TiSi (P213)
functional: r2SCAN+rVV10
volume: 15.2 Å³ per atom

CaGa2P2 (R-3m)
functional: r²SCAN
volume: 21.0 Å³ per atom

Mg3Rh3Sb (R-3m)
functional: r²SCAN
volume: 17.1 Å³ per atom

Nb3CrC4 (Pm-3m)
functional: SevenNet-0 (machine-learned potential)
volume: 11.0 Å³ per atom